{"compound": "NdOs₂Si₂", "space_group": "I4/mmm", "method": "r2SCAN", "cell volume (Z = 2) [Å³]": 173.9}
{"compound": "V₃Si (trivanadium silicide)", "space_group": "Fm3̄m", "method": "PBEsol", "cell volume (16 atoms) [Å³]": 201.5}
{"compound": "P₂Ru₃", "space_group": "P3̄m1", "method": "r2SCAN", "cell volume [Å³]": 68.80, "number of formula units Z": 1}
{"compound": "AsCoNi", "space_group": "P4/nmm", "method": "r2SCAN", "cell volume (Z = 2) [Å³]": 73.62}
{"compound": "Au₂CdGeS₃Te", "space_group": "Cm", "method": "PET-OMat-S (machine-learned potential)", "cell volume (Z = 2) [Å³]": 417.5, "volume per atom [Å³]": 26.09}
{"compound": "Ba2CuF6", "space_group": "Cmce", "method": "r2SCAN+rVV10", "cell volume (36 atoms) [Å³]": 528.5}
{"compound": "Ba₃S₆SnSr₂", "space_group": "C2", "method": "GAM", "cell volume [Å³]": 749.9, "number of formula units Z": 2}
{"compound": "O₃TeZr₂", "space_group": "Pca2₁", "method": "r2SCAN+rVV10", "cell volume (Z = 8) [Å³]": 750.7}
{"compound": "In₄SSe₃", "space_group": "Pm", "method": "r2SCAN+D3(BJ)", "cell volume [Å³]": 231.4, "number of formula units Z": 1}
{"compound": "Al₃As₂GaP₂", "space_group": "Fmm2", "method": "PET-OMAD-S (machine-learned potential)", "cell volume (32 atoms) [Å³]": 690.3}
{"compound": "PtRhZr₂", "space_group": "Amm2", "method": "r2SCAN", "cell volume (Z = 2) [Å³]": 149.2}
{"compound": "AlLiO₈W₂", "space_group": "P3̄m1", "method": "HSE06", "cell volume [Å³]": 155.8, "number of atoms in the cell": 12, "volume per atom [Å³]": 12.98}
{"compound": "As₄GaIn₂Sc", "space_group": "P3m1", "method": "PBEsol", "cell volume [Å³]": 214.3, "number of atoms in the cell": 8}
{"compound": "AlAsIn₂Sb₂", "space_group": "P3m1", "method": "r2SCAN", "cell volume [Å³]": 185.6, "number of atoms in the cell": 6, "volume per atom [Å³]": 30.93}
{"compound": "CHf₄N₃", "space_group": "Pm3̄m", "method": "r2SCAN", "cell volume (Z = 1) [Å³]": 93.68}
{"compound": "HKSe₃", "space_group": "P1̄", "method": "PET-OMat-S (machine-learned potential)", "remark": "doubtful: it relaxed to a cell whose proportions differ from the given one's by over 8%", "cell volume (10 atoms) [Å³]": 304.8, "volume per atom [Å³]": 30.48}
{"compound": "KHCl2", "space_group": "R-3m", "method": "BEEF-vdW", "cell volume (hexagonal axes, 12 atoms) [Å³]": 384.6, "volume per atom [Å³]": 32.05}
{"compound": "KCuTe", "space_group": "P63/mmc", "method": "r2SCAN+rVV10", "cell volume (6 atoms) [Å³]": 167.6}
{"compound": "B20 AlPt", "space_group": "P2₁3", "method": "EAM (force field)", "cell volume [Å³]": 122.4, "number of formula units Z": 4, "volume per atom [Å³]": 15.31}
{"compound": "Sc2Y2GaN5", "space_group": "R-3m", "method": "optB88-vdW", "cell volume (hexagonal axes) [Å³]": 373.6, "number of atoms in the cell": 30, "volume per atom [Å³]": 12.45}
{"compound": "CuGaHf", "space_group": "P6̄m2", "method": "r2SCAN+rVV10+SOC", "cell volume (6 atoms) [Å³]": 95.13, "volume per atom [Å³]": 15.85}
{"compound": "Y2PbSnO6", "space_group": "R-3", "method": "PET-MAD-S 1.6 (machine-learned potential)", "cell volume (hexagonal axes) [Å³]": 462.5, "number of formula units Z": 3, "volume per atom [Å³]": 15.42}
{"compound": "C₂CaCoFe", "space_group": "I4̄m2", "method": "MACE-MPA-0 (machine-learned potential)", "cell volume (Z = 2) [Å³]": 117.2}
{"compound": "Au₃K₂", "space_group": "Immm", "method": "r2SCAN", "cell volume [Å³]": 270.3, "number of formula units Z": 2}
{"compound": "ZrGeO₄ (zirconium germanate)", "space_group": "P4̄m2", "method": "PW91", "cell volume [Å³]": 66.04, "number of atoms in the cell": 6}
{"compound": "CsRbLi4AsP", "space_group": "Pmm2", "method": "LDA", "cell volume (8 atoms) [Å³]": 186.9}
{"compound": "Nb₇Sn", "space_group": "I4/mmm", "method": "PBEsol", "cell volume (16 atoms) [Å³]": 287.6}
{"compound": "NbN (niobium nitride)", "space_group": "Fm3̄m", "method": "SevenNet-l3i5 (machine-learned potential)", "cell volume [Å³]": 88.29, "number of formula units Z": 4}
{"compound": "Hf₃NbO₈", "space_group": "P4̄m2", "method": "PBEsol", "cell volume [Å³]": 128.6, "number of formula units Z": 1}
{"compound": "BaEuSn2O6", "space_group": "P4/mmm", "method": "PET-OMat-S (machine-learned potential)", "cell volume [Å³]": 143.4, "number of atoms in the cell": 10, "volume per atom [Å³]": 14.34}
{"compound": "Au₃Sb₄Sr₂Zr", "space_group": "P4̄m2", "method": "HISS", "cell volume (10 atoms) [Å³]": 259.6, "volume per atom [Å³]": 25.96}
{"compound": "BLi₄N₅", "space_group": "P4/mmm", "method": "r2SCAN", "cell volume [Å³]": 123.2, "number of atoms in the cell": 10, "volume per atom [Å³]": 12.32}